r²SCAN+rVV10 with HSE06 band edges predicts that monolayer BiOBr on Ag(100) (remark: this method failed a lab check: a barrier's change between two contacts, against spectra) has a Φ$_{Bp}$ of 3.59 eV.

r²SCAN with HSE06 band edges predicts that a Ba$_{3}$Ti/a-HfO$_{2}$ gate stack (remark: a learned potential made the glass; doubtful) has a Φ$_{Bp}$ of 4.61 eV.

r²SCAN with HSE06 band edges gives Os on amorphous ZrO2 (remark: a learned potential made the glass; doubtful) a Φ$_{Bp}$ of 3.45 eV.

r²SCAN with HSE06 band edges gives a largely disordered Tc$_{3}$Ba/a-ZrO$_{2}$ gate stack, with 7 interfacial O atoms per nm² (remark: a learned potential made the glass; doubtful) a Φ$_{Bp}$ of 4.199 eV.

r²SCAN with hybrid band edges predicts that amorphous CaHfO3 on 4H-SiC (remark: a learned potential made the glass) has a valence-edge offset (barrier for holes) of 2.524 eV.

r²SCAN with hybrid band edges predicts that the a-Ti$_{0.7}$Ta$_{0.3}$O$_{1.56}$N$_{0.39}$/GaN heterojunction (remark: a learned potential made the glass) has a valence-edge offset (barrier for holes) of 0.157 eV.

r²SCAN with hybrid band edges predicts that the a-Dy$_{0.8}$Zr$_{0.2}$O$_{1.6}$/GaN heterojunction (remark: a learned potential made the glass; 4f levels left out) has a valence-edge offset (barrier for holes) of 1.181 eV.

r²SCAN with HSE06 band edges gives a Pt$_{3}$Ti/a-HfO$_{2}$ gate stack (remark: a learned potential made the glass; doubtful) a Φ$_{Bp}$ of 3.285 eV.

r²SCAN with HSE06 band edges gives a largely disordered BeW/a-ZrO$_{2}$ gate stack, with 2 interfacial O atoms per nm² (remark: a learned potential made the glass; doubtful) a Φ$_{Bp}$ of 3.89 eV.

r²SCAN with hybrid band edges predicts that the a-Al$_{0.7}$Ga$_{0.3}$O$_{1.5}$/single-layer WSe$_{2}$ heterojunction (remark: a learned potential made the glass; this method failed its lab check) has a valence-edge offset (barrier for holes) of 4.136 eV.

r²SCAN with HSE06 band edges gives a Sb$_{3}$Co/a-HfO$_{2}$ gate stack (remark: a learned potential made the glass; doubtful) a Φ$_{Bp}$ of 3.217 eV.

r²SCAN with HSE06 band edges predicts that a ScW/a-SiO$_{2}$ gate stack (remark: a learned potential made the glass; doubtful) has a Φ$_{Bp}$ of 5.89 eV.

r²SCAN with hybrid band edges gives the a-Ho$_{0.7}$Ga$_{0.3}$O$_{1.5}$/4H-SiC heterojunction (remark: a learned potential made the glass; 4f levels left out) a valence-edge offset (barrier for holes) of 2.341 eV.

r²SCAN with HSE06 band edges predicts that a crystalline WC/a-HfO$_{2}$ gate stack, with 7 interfacial O atoms per nm² (remark: a learned potential made the glass; doubtful) has a Φ$_{Bp}$ of 3.604 eV.

r²SCAN with HSE06 band edges gives BaPt on amorphous ZrO2 (remark: a learned potential made the glass; doubtful) a Φ$_{Bp}$ of 4.334 eV.

r²SCAN with HSE06 band edges gives a crystalline PtTa/a-ZrO$_{2}$ gate stack, with 4.5 interfacial O atoms per nm² (remark: a learned potential made the glass; doubtful) a Φ$_{Bp}$ of 3.52 eV.

r²SCAN with HSE06 band edges gives BaNi on amorphous SiO2 (remark: a learned potential made the glass; doubtful) a Φ$_{Bp}$ of 6.44 eV.

r²SCAN with HSE06 band edges predicts that a MgPd/a-SiO$_{2}$ gate stack (remark: a learned potential made the glass; doubtful) has a Φ$_{Bp}$ of 5.73 eV.

r²SCAN with HSE06 band edges gives a NbRu/a-ZrO$_{2}$ gate stack (remark: a learned potential made the glass; doubtful) a Φ$_{Bp}$ of 3.881 eV.

r²SCAN with HSE06 band edges predicts that a TiY/a-Al$_{2}$O$_{3}$ gate stack (remark: a learned potential made the glass; doubtful) has a Φ$_{Bp}$ of 4.94 eV.

r²SCAN with HSE06 band edges gives a CoRu/a-Al$_{2}$O$_{3}$ gate stack (remark: a learned potential made the glass; doubtful) a Φ$_{Bp}$ of 3.758 eV.

r²SCAN with HSE06 band edges predicts that a crystalline Ta$_{3}$WN$_{4}$/a-Al$_{2}$O$_{3}$ gate stack, with 2 interfacial O atoms per nm² (remark: a learned potential made the glass; doubtful) has a Φ$_{Bp}$ of 2.89 eV.